Calculated properties

## SnZnSeTe (Pm)
DFT-PBE results
volume of the conventional unit cell (Z = 1): 123.9 Å³